DFT results

NaCu2N (P4/mmm, #123) | DFT (PBEsol) | unit cell volume 66.90 Å³ | number of formula units Z 1 | volume per atom 16.72 Å³
ScNaV2O7 (C2, #5) | DFT (PBEsol) | unit cell volume (Z = 2) 298.5 Å³
Cu2Zn2O3 (Pc, #7) | DFT (r2SCAN) | unit cell volume 843.5 Å³ | number of formula units Z 10
Cu3BrCl2 (P42/mmc) | r²SCAN+rVV10 | unit cell volume 300.5 Å³ | number of atoms in the cell 12 | volume per atom 25.04 Å³
AlB2-type yttrium diboride | DFT (PBEsol) | unit cell volume (Z = 1) 35.47 Å³
Sr2LaIr (Amm2, #38) | r²SCAN+rVV10 | unit cell volume (Z = 2) 298.6 Å³
CoNi2SO6 (R3, #146) | DFT (PBE) | unit cell volume (hexagonal axes) 291.7 Å³ | number of atoms in the cell 30
Th7Rh3 (P6_3mc, #186) | DFT (r2SCAN) | unit cell volume 545.8 Å³ | number of atoms in the cell 20
LiNbSi2O7·3H2O (P1, #1) | DFT (r2SCAN) | unit cell volume 380.4 Å³ | number of atoms in the cell 40
Sr2FeRuO6 (I4/mmm, #139) | r²SCAN+U | unit cell volume (40 atoms) 485.2 Å³ | volume per atom 12.13 Å³
Zr4C3O (Cmmm) | DFT (PBEsol) | unit cell volume 200.2 Å³ | number of atoms in the cell 16
In3AlN3Sb (P3m1) | r²SCAN+rVV10 | unit cell volume 143.9 Å³ | number of formula units Z 1 | volume per atom 17.99 Å³